At the HSE06 + spin-orbit coupling level, YP7 (P21/c, no. 14) shows an intrinsic conductivity normalised by the scattering time τ along the axis of highest σ at 600 K of 0.00036 ×10¹⁸ per Ω m s, an intrinsic conductivity normalised by the scattering time τ along the axis of highest σ at 900 K of 0.023 ×10¹⁸ per Ω m s, an undoped conductivity-to-relaxation-time ratio in the second most conductive principal direction at 600 K of 0.00019 ×10¹⁸ per Ω m s, an undoped conductivity-to-relaxation-time ratio in the second most conductive principal direction at 900 K of 0.011 ×10¹⁸ per Ω m s, a relaxation-time-normalized conductivity at 600 K (undoped, third-highest principal value) of 6.7e-05 ×10¹⁸ per Ω m s and a relaxation-time-normalized conductivity at 900 K (undoped, third-highest principal value) of 0.0051 ×10¹⁸ per Ω m s. At the r2SCAN + spin-orbit coupling level, SrYAgSe2S (Cmcm) shows an undoped electrical conductivity over relaxation time along the a axis at 900 K of 0.00012 ×10¹⁸ per Ω m s, an undoped electrical conductivity over relaxation time along the b axis at 900 K of 6.6e-05 ×10¹⁸ per Ω m s and an undoped conductivity σ along lattice vector c divided by scattering time τ at 900 K of 3.8e-05 ×10¹⁸ per Ω m s.